Calculated properties

At the HSE06+SOC level, conduction-band electrons in Cu₂CdSnTeSe₃ (Cm, no. 8) shows a highest power factor over relaxation time (with a coefficient of at least 100 microvolt per K, 300 K) of 1.1 ×10¹⁰ W/(m K² s), a highest power factor over relaxation time (with a coefficient of at least 100 microvolt per K, 600 K) of 4.9 ×10¹⁰ W/(m K² s) and a highest power factor over relaxation time (with a coefficient of at least 100 microvolt per K, 900 K) of 14 ×10¹⁰ W/(m K² s). At the r2SCAN+SOC level, conduction-band electrons in CuMg₂AlSe₄ (I-42m, no. 121) shows a highest power factor over relaxation time (with a coefficient of at least 100 microvolt per K, 900 K) of 8.7 ×10¹⁰ W/(m K² s). According to r2SCAN+SOC, positive charge carriers (holes) in Ca₂ZnPN (P2₁/m, no. 11) has a highest power factor over relaxation time (300 K) of 6.5 ×10¹⁰ W/(m K² s), a highest power factor over relaxation time (600 K) of 20 ×10¹⁰ W/(m K² s) and a highest power factor over relaxation time (900 K) of 33 ×10¹⁰ W/(m K² s). According to r2SCAN+SOC, electrons in Zn2NF (Pna21) has a highest power factor over relaxation time (300 K) of 2.5 ×10¹⁰ W/(m K² s), a highest power factor over relaxation time (600 K) of 6.9 ×10¹⁰ W/(m K² s) and a highest power factor over relaxation time (900 K) of 13 ×10¹⁰ W/(m K² s). At the HSE06+SOC level, positive charge carriers (holes) in Sr₂GeS₄ (P2₁/m, no. 11) shows a highest power factor over relaxation time (300 K) of 9.7 ×10¹⁰ W/(m K² s), a highest power factor over relaxation time (600 K) of 20 ×10¹⁰ W/(m K² s) and a highest power factor over relaxation time (900 K) of 29 ×10¹⁰ W/(m K² s). According to r2SCAN+SOC, positive charge carriers (holes) in ordered Mg₀.₂₅Cd₀.₅Zn₀.₂₅Te (I-4, no. 82) has a highest power factor over relaxation time (300 K) of 6.3 ×10¹⁰ W/(m K² s), a highest power factor over relaxation time (600 K) of 18 ×10¹⁰ W/(m K² s) and a highest power factor over relaxation time (900 K) of 35 ×10¹⁰ W/(m K² s). According to HSE06+SOC, conduction-band electrons in ScTaO₄ (P2₁/c, no. 14) has a highest power factor over relaxation time (300 K) of 8.8 ×10¹⁰ W/(m K² s), a highest power factor over relaxation time (600 K) of 21 ×10¹⁰ W/(m K² s) and a highest power factor over relaxation time (900 K) of 32 ×10¹⁰ W/(m K² s). According to r2SCAN+SOC, positive charge carriers (holes) in Sr₂ScGaO₅ (Ima2, no. 46) has a highest power factor over relaxation time (300 K) of 9.5 ×10¹⁰ W/(m K² s), a highest power factor over relaxation time (600 K) of 25 ×10¹⁰ W/(m K² s) and a highest power factor over relaxation time (900 K) of 38 ×10¹⁰ W/(m K² s). According to HSE06+SOC, holes in Ge2S3 (Pnma) has a highest power factor over relaxation time (300 K) of 7.0 ×10¹⁰ W/(m K² s), a highest power factor over relaxation time (600 K) of 17 ×10¹⁰ W/(m K² s) and a highest power factor over relaxation time (900 K) of 25 ×10¹⁰ W/(m K² s). At the HSE06+SOC level, positive charge carriers (holes) in BaSc₂S₄ (Pnma, no. 62) shows a highest power factor over relaxation time (300 K) of 5.3 ×10¹⁰ W/(m K² s), a highest power factor over relaxation time (600 K) of 16 ×10¹⁰ W/(m K² s) and a highest power factor over relaxation time (900 K) of 27 ×10¹⁰ W/(m K² s). At the r2SCAN+SOC level, electrons in Ba2MgAsP (Cmc21) shows a highest power factor over relaxation time (300 K) of 4.8 ×10¹⁰ W/(m K² s), a highest power factor over relaxation time (600 K) of 16 ×10¹⁰ W/(m K² s) and a highest power factor over relaxation time (900 K) of 30 ×10¹⁰ W/(m K² s). At the HSE06+SOC level, positive charge carriers (holes) in cubic K₂SiF₆ (remark: The holes are so heavy that they may hop rather than move in bands, which the calculation assumes) shows a highest power factor over relaxation time (300 K) of 18 ×10¹⁰ W/(m K² s), a highest power factor over relaxation time (600 K) of 16 ×10¹⁰ W/(m K² s) and a highest power factor over relaxation time (900 K) of 13 ×10¹⁰ W/(m K² s).